Calculated properties

formula & symmetry & system & functional & cleavage energy [J/m²] \\
\hline
alpha-germanium monoselenide & - & isolated sheet, 2-layer stack & rVV10 & 0.51 \\
r-BN & R3m & sheet, 3 layers & DFT (LDA) & 0.16 \\
Bi$_{2}$Te$_{2}$Se & R$\bar{3}$m, no. 166 & isolated sheet, 1 monolayer & SevenNet-0+D3(BJ) (machine-learned potential) & 0.39 \\
Pt$_{3}$S$_{2}$Se$_{4}$ & C2/m, no. 12 & isolated sheet, 1 monolayer & PBE+D3(BJ) & 0.61 \\